Simulation summary

According to RPBE, NiPdGeSi (Pm) has a conventional cell volume of 119.5 Å³, a number of formula units Z of 2 and a volume per atom of 14.93 Å³.

At the r2SCAN level, NaB15 (Imma) shows a volume of the unit cell (Z = 4) of 504.3 Å³.

At the LDA level, Sr2NiCuP2 (P-6m2) shows a unit cell volume of 114.5 Å³ and a number of formula units Z of 1.

At the r2SCAN level, RbBaBr3 (Pmmn) shows a unit-cell volume (10 atoms) of 405.2 Å³.

At the r2SCAN level, Zr2MnVPt4 (Cmmm) shows a unit cell volume (Z = 2) of 263.6 Å³ and a volume per atom of 16.47 Å³.

At the PBEsol level, rocksalt indium(III) phosphide shows a unit cell volume of 162.7 Å³ and a number of atoms in the cell of 8.

At the r2SCAN level, InTaF3 (Cmm2) shows a volume of the conventional unit cell (Z = 32) of 3000 Å³ and a volume per atom of 18.75 Å³.

According to PBEsol, SrCuGe2 (R-3m) has a volume of the unit cell (hexagonal axes) of 247.2 Å³ and a number of atoms in the cell of 12.

At the MS2 level, Ca3SSe2 (P-3m1) shows a unit cell volume of 150.6 Å³, a number of formula units Z of 1 and a volume per atom of 25.10 Å³.

At the r2SCAN level, Ni2Sn (P63/mmc) shows a unit cell volume of 81.54 Å³ and a number of formula units Z of 2.

At the PBEsol level, NbAuAl (P63/mmc) shows a cell volume of 98.56 Å³ and a number of formula units Z of 2.

At the LDA level, potassium antimonide (P63/mmc) shows a unit cell volume of 312.0 Å³, a number of formula units Z of 2 and a volume per atom of 38.99 Å³.

At the SevenNet-0 (machine-learned potential) level, C40 chromium disilicide (P6222) shows a cell volume V (Z = 3) of 107.0 Å³ and a volume per atom of 11.89 Å³.

According to PET-MAD-S 1.6+D3(BJ) (machine-learned potential), Sb4S3Se3 (P2/m) has a unit cell volume of 259.5 Å³, a number of formula units Z of 1 and a volume per atom of 25.95 Å³.

At the r²SCAN+rVV10 level, Eu2CdP2 (Cmc21) shows a cell volume of 496.2 Å³ and a number of formula units Z of 4.

At the PBE level, Ag3Zn (Pm-3m) shows a unit cell volume of 68.28 Å³ and a number of atoms in the cell of 4.